* monoclinic BiGeF<sub>7</sub> (P2<sub>1</sub>): DFT (r2SCAN) refractive index for polarisation parallel to the b-axis 1.587, refractive index for light polarized at θ = 59° from z and φ = 180° from x 1.590, refractive index for light polarized at θ = 31° from z and φ = 0° from x 1.603
* orthorhombic Sr<sub>2</sub>MgBiSb (Cmc2<sub>1</sub>): r2SCAN and r2SCAN+rVV10 index of refraction for a-polarized light 3.075, refractive index for polarisation parallel to the b-axis 3.017, refractive index for light polarized along the c axis 3.002